Computed values

Calculations on GaBSb₂ (R3m, No. 160) with hybrid DFT (HSE06) (remark: doubtful: it includes the strain energy of another functional's geometry) yield a heat of formation of 0.21 eV per atom.

Calculations on CrCu₂Rb₂S₄ (P4₂/mcm, No. 132) with DFT (r2SCAN) yield a heat of formation of -0.94 eV per atom.

With hybrid DFT (HSE06), we obtain for SnGaInMgP₄ (I4̄, No. 82) a heat of formation of -0.40 eV per atom.

Calculations on Ga₂Ba₂Ge (C2/m, No. 12) with DFT (r2SCAN) yield a heat of formation of -0.57 eV per atom.